Simulation summary

PBEsol run on Hf₂TiN (space group Immm) finished: volume of the conventional unit cell (Z = 2) = 127.1 Å³
r2SCAN run on Cd₂FeHgTe₄ (space group Pmm2) finished: cell volume (8 atoms) = 267.4 Å³
r2SCAN run on TlAs (space group C2/m) finished: cell volume = 228.9 Å³, number of atoms in the cell = 8, volume per atom = 28.61 Å³
SevenNet-l3i5+D3(BJ) (machine-learned potential) run on Cs₂AgCoI₅Cl (space group Cm) finished: volume of the conventional unit cell = 729.6 Å³, number of atoms in the cell = 20
r2SCAN+rVV10 run on CaBi₂S₄ (space group Cmcm) finished: volume of the conventional unit cell (28 atoms) = 697.8 Å³, volume per atom = 24.92 Å³
r2SCAN+U run on CoOsF₆ (space group R-3) finished: unit cell volume (hexagonal axes) = 304.3 Å³, number of atoms in the cell = 24
r2SCAN+rVV10 run on YSc₂Ga₃N₆ (space group P-3m1) finished: cell volume V = 130.1 Å³, number of atoms in the cell = 12
r2SCAN run on Ca₂Sn₅Sb (space group P4/mmm) finished: cell volume (Z = 1) = 214.3 Å³